| formula | space group | system | theory | result | measured |
|---|---|---|---|---|---|
| CaCoNi₂B₂ | P6/mmm | - | r2SCAN | ρ 6.09 g cm⁻³; E_coh per atom 5.07 eV atom⁻¹; total DOS at the Fermi energy 0.25 per eV per atom | - |
| Sc₄Mn₄Si₇ | I4/mmm | - | r2SCAN | ρ 4.42 g cm⁻³; total DOS at the Fermi energy 0.49 per eV per atom | density = 4.44 g/cm³ (Zr4Co4Ge7 type, X-ray density, X-ray diffraction) |
| CeTcPN | P4/nmm | - | r2SCAN | ρ 7.02 g cm⁻³; E_hull (compound itself excluded from the hull) 15 meV atom⁻¹; E_coh per atom 5.81 eV atom⁻¹; total DOS at the Fermi energy 0.52 per eV per atom | - |
| HgPdCl6 | P42/m | no spin | r²SCAN+rVV10 | ρ 4.62 g cm⁻³; E_coh per atom 2.33 eV atom⁻¹ | - |
| LaLuAu4Cd2 | P4/mmm | - | r2SCAN | ρ 12.76 g cm⁻³; E_coh per atom 3.69 eV atom⁻¹; total DOS at the Fermi energy 0.56 per eV per atom | - |
| RbBi₂CuTeSe₃ | Cmcm | - | r²SCAN+rVV10 | ρ 6.62 g cm⁻³; E_hull (compound itself excluded from the hull) 49 meV atom⁻¹; E_coh per atom 3.13 eV atom⁻¹ | - |
| Ba₂Hg₁₇ | R3̄m | no spin | r2SCAN | ρ 11.49 g cm⁻³; E_coh per atom 0.86 eV atom⁻¹; total DOS at the Fermi energy 0.384 per eV per atom | - |
| Rb₂BaW₂O₈ | R3̄m | - | r2SCAN | ρ 5.59 g cm⁻³; E_coh per atom 5.85 eV atom⁻¹ | - |
| Na₂NiMn₄Cl₁₃ | C2/m | - | r²SCAN+U | ρ 2.78 g cm⁻³; E_hull (compound itself excluded from the hull) 31 meV atom⁻¹ | - |
| KPdF4 | P21/c | - | r2SCAN | ρ 4.10 g cm⁻³; E_hull (compound itself excluded from the hull) 30 meV atom⁻¹; E_coh per atom 3.49 eV atom⁻¹ | - |
| boron nitride (BN) | P6₃/mmc | - | r2SCAN | ρ 2.21 g cm⁻³; E_hull (compound itself excluded from the hull) -1241 meV atom⁻¹; E_coh per atom 6.87 eV atom⁻¹ | density = 2.2 g/cm³ (hexagonal), cohesive energy = 6.6 eV per atom (hexagonal) |
| Cs2TiI6 | P-3m1 | - | rev-vdW-DF2 | ρ 4.87 g cm⁻³; E_hull (compound itself excluded from the hull) 20 meV atom⁻¹ | - |
| Mg₃SbAs | P3m1 | - | r2SCAN | ρ 3.77 g cm⁻³ | - |
| LiMg2Sn2 | I4/mmm | - | PBE | ρ 4.18 g cm⁻³; E_hull (compound itself excluded from the hull) 75 meV atom⁻¹; E_coh per atom 2.36 eV atom⁻¹; total DOS at the Fermi energy 0.34 per eV per atom | - |
| half-Heusler HfRhSb | - | - | r2SCAN | ρ 10.89 g cm⁻³; E_coh per atom 5.84 eV atom⁻¹ | - |
| Li₃V₂B₆ | P6̄m2 | - | r2SCAN | ρ 2.74 g cm⁻³; E_coh per atom 5.17 eV atom⁻¹; total DOS at the Fermi energy 0.29 per eV per atom | - |
| In₂Te | I4/mmm | - | r²SCAN+rVV10 | ρ 6.90 g cm⁻³; E_hull (compound itself excluded from the hull) 163 meV atom⁻¹; E_coh per atom 2.73 eV atom⁻¹; total DOS at the Fermi energy 0.32 per eV per atom | In2Te (phase not stated): density = 6.47 g/cm³ |
| rubidium tetrabromoaurate(III) (RbAuBr₄) | P2₁/c | - | r2SCAN | ρ 4.80 g cm⁻³; E_coh per atom 2.47 eV atom⁻¹ | RbAuBr4 (phase not stated): density = 4.92 g/cm³ (pycnometry) |
| Ti₃Ni₄Sb₄ | I4̄2m | - | PBE | ρ 7.00 g cm⁻³; E_coh per atom 4.71 eV atom⁻¹ | - |
| Na₄SiSe₄ | P4̄2₁c | - | r2SCAN | ρ 3.17 g cm⁻³; E_coh per atom 3.25 eV atom⁻¹ | - |
| Rb₂Sn(BO₃)₂ | R3̄m | - | r2SCAN | ρ 4.54 g cm⁻³; E_hull (compound itself excluded from the hull) 19 meV atom⁻¹; E_coh per atom 5.37 eV atom⁻¹ | - |
| Sr₂Co₂O₅ | Pbam | - | PBE+U | ρ 5.41 g cm⁻³; total DOS at the Fermi energy 0.04 per eV per atom | - |
| gamma-CuI | F-43m | - | r²SCAN+rVV10 | ρ 5.91 g cm⁻³; E_coh per atom 2.96 eV atom⁻¹ | density = 5.63 g/cm³ (marshite), cohesive energy = 124.6 kcal/mol (298 K) |
| RbSc(SO4)2 | P-3 | - | PBE | ρ 2.73 g cm⁻³; E_coh per atom 5.03 eV atom⁻¹ | - |
| Li₂YScO₄ | P2/c | - | r2SCAN | ρ 3.92 g cm⁻³; E_hull (compound itself excluded from the hull) 82 meV atom⁻¹; E_coh per atom 5.96 eV atom⁻¹ | - |
| K2Ni3F9 | P-3m1 | - | r²SCAN+U | ρ 3.90 g cm⁻³; total DOS at the Fermi energy 0.136 per eV per atom | - |
| ThCu₂P₂ | Pnma | - | r2SCAN | ρ 8.18 g cm⁻³; E_coh per atom 5.00 eV atom⁻¹; total DOS at the Fermi energy 0.092 per eV per atom | - |
| AlO(NO3) | P21/m | - | r²SCAN+rVV10 | ρ 2.52 g cm⁻³; E_hull (compound itself excluded from the hull) 53 meV atom⁻¹; E_coh per atom 4.80 eV atom⁻¹ | - |
| TaCoAs | Pnma | - | PBE | ρ 12.43 g cm⁻³; E_hull (compound itself excluded from the hull) -10 meV atom⁻¹; E_coh per atom 5.78 eV atom⁻¹; total DOS at the Fermi energy 0.73 per eV per atom | - |
| lanarkite (dilead oxide sulfate) | - | - | r²SCAN+rVV10 | ρ 7.16 g cm⁻³; E_hull (compound itself excluded from the hull) -10 meV atom⁻¹; E_coh per atom 4.51 eV atom⁻¹ | density = 6.92 g/cm³ (298 K) |
| bismuth trioxide (Bi₂O₃) | Cm | - | r²SCAN+rVV10 | ρ 8.47 g cm⁻³; E_coh per atom 3.91 eV atom⁻¹ | Bi2O3 (bismite, P21/c): density = 9.37 g/cm³; Bi2O3 (monoclinic, P21/c): cohesive energy = 3.573 eV per atom (0 K) |
| Bi₂(PO₄)Cl₃ | P2₁/m | - | r²SCAN+rVV10 | ρ 5.33 g cm⁻³; E_hull (compound itself excluded from the hull) 65 meV atom⁻¹; E_coh per atom 4.11 eV atom⁻¹ | - |